We ran DFT (PBE) on Ni2Al3Ge [Fd-3m] and found that its total spin moment per formula unit is 0.00 μB.
When alpha-cristobalite SiO2 is calculated with DFT (r2SCAN), the magnetic moment per formula unit is 0.00 μB.
When tetragonal SrThV2O8 [I-4m2] is calculated with DFT (r2SCAN), the net magnetisation per formula unit is 0.00 μB.
We ran DFT (r2SCAN) on NbVO4 [Cmcm] (remark: another spin order may be lower) and found that its magnetic moment is 2.00 μB per formula unit.
We ran hybrid DFT (HSE06) on rhombohedral LaPu2B6C3 [R-3m] (remark: not the ground state) and found that its magnetic moment is 9.63 μB/formula unit.
We ran DFT (PBE) on Bi2MnS4 [P-1] and found that its total magnetic moment is 0.00 μB/formula unit.
When orthorhombic FeNbO4 [Cmmm] is calculated with DFT (PBEsol) (remark: not the ground state), the net magnetic moment is 4.85 μB/formula unit.
When tetragonal BaYCo2O5 [P4mm] is calculated with r²SCAN+U, the total spin moment is 2.26 μB per formula unit.
When monoclinic CuFeO2 [Cc] is calculated with r²SCANh, the net magnetisation per formula unit is 0.00 μB.
We ran r²SCAN+rVV10 on RbScCl3 [Imma] and found that its net magnetisation per formula unit is 1.0 μB.
When orthorhombic MnS2 [Fmm2] is calculated with EV93 (remark: another spin order may be lower), the total spin moment is 1.06 μB per formula unit.
When Sr2CoWO6 [P21/c] is calculated with PBE+U (remark: other calculations of this phase find no net moment), the magnetic moment is 3.0 μB per formula unit.